* orthorhombic NbRb3Po2Se2 [Fmm2]: r²SCAN+rVV10 field gradient Vzz (Nb) -2.15 ×10²¹ V/m², field gradient's asymmetry (Nb) 0.16, quadrupole coupling size (Nb) 16.6 MHz, highest NQR line (Nb) 2.77 MHz, field gradient Vzz (Po) -19.3 ×10²¹ V/m², field gradient's asymmetry (Po) 0.94
* monoclinic Tc2Tl3NaO8 [C2/m]: DFT-r2SCAN field gradient Vzz (Na) -0.62 ×10²¹ V/m², field gradient's asymmetry (Na) 0.63, quadrupole coupling size (Na) 1.56 MHz, highest NQR line (Na) 0.832 MHz, field gradient Vzz (Tc) -7.81 ×10²¹ V/m², field gradient's asymmetry (Tc) 0.18
* orthorhombic CoTi3C [Cmcm]: DFT-r2SCAN field gradient Vzz (Co) -5.55 ×10²¹ V/m², field gradient's asymmetry (Co) 0.61, quadrupole coupling size (Co) 56.4 MHz, highest NQR line (Co) 11.6 MHz, field gradient Vzz (C) 0.37 ×10²¹ V/m², field gradient's asymmetry (C) 0.56
* monoclinic ordered AgGa0.5Al0.5 [C2/c]: DFT-r2SCAN field gradient Vzz (Al) -1.67 ×10²¹ V/m², field gradient's asymmetry (Al) 0.37, quadrupole coupling size (Al) 5.90 MHz, highest NQR line (Al) 1.73 MHz
* Ba2SrUO6 [Fm-3m]: DFT-r2SCAN field gradient Vzz (Ba) 0.00 ×10²¹ V/m², field gradient Vzz (Sr) 0.00 ×10²¹ V/m², field gradient Vzz (U) 0.00 ×10²¹ V/m², field gradient Vzz (O) -1.28 ×10²¹ V/m², field gradient's asymmetry (O) 0.00, quadrupole coupling size (O) 0.794 MHz
* Ce3Rh2Si2 [Pbcm]: DFT-r2SCAN field gradient Vzz (Rh) 20.4 ×10²¹ V/m², field gradient's asymmetry (Rh) 0.21
* tetragonal Ni3Sc2P4 [P-4m2]: DFT-r2SCAN field gradient Vzz (Sc) -0.50 ×10²¹ V/m², field gradient's asymmetry (Sc) 0.88, quadrupole coupling size (Sc) 2.64 MHz, highest NQR line (Sc) 0.518 MHz
* MgNbPt6 [P4/mmm]: DFT-r2SCAN field gradient Vzz (Mg) 0.28 ×10²¹ V/m², field gradient's asymmetry (Mg) 0.00, quadrupole coupling size (Mg) 1.33 MHz, highest NQR line (Mg) 0.399 MHz, field gradient's asymmetry (Nb) 0.00